DFT results

Within PET-MAD-S 1.6 (machine-learned potential), Cd4Zn3S5Te2 [R3m] (at 1.5 GPa) is found to have a mean atomic volume of 25 Å³/atom.
CeGeNa2Te4 [P2/m] was studied in r2SCAN+rVV10, where its mean atomic volume equals 31 Å³/atom.